DFT results

| Compound | Space group | System | Method | Remark | Result |
|---|---|---|---|---|---|
| MgCaGe₂O₆ | C2/c | Sb substituting for Ge | r2SCAN with HSE06 band edges | - | number of unpaired electrons in the +1 charge state 0.00; number of unpaired electrons in the 0 charge state 1; number of unpaired electrons in the -1 charge state 0.00 |
| Ca3AlP3 | Pnma | interstitial Al | r2SCAN with HSE06 band edges | - | number of unpaired electrons in the +3 charge state 0.00; number of unpaired electrons in the +2 charge state 1; number of unpaired electrons in the +1 charge state 0.00 |
| wurtz-stannite GaCd₂AgS₄ | - | Ag vacancy | r2SCAN with HSE06 band edges | further charges may be stable | number of unpaired electrons in the 0 charge state 1; number of unpaired electrons in the -1 charge state 0.00 |
| CdHF₁₃As₂ | P2₁/c | H vacancy | r2SCAN with HSE06 band edges | - | number of unpaired electrons in the +1 charge state 0.00; number of unpaired electrons in the 0 charge state 1; number of unpaired electrons in the -1 charge state 0.00 |
| rubidium titanium bromide (RbTi₂Br₉) | P2/c | Se substituting for Br, site 2f at 0.5 0.46 0.25 | r2SCAN+rVV10 with HSE06 band edges | - | number of unpaired electrons in the +1 charge state 0.00; number of unpaired electrons in the 0 charge state 1; number of unpaired electrons in the -1 charge state 0.00 |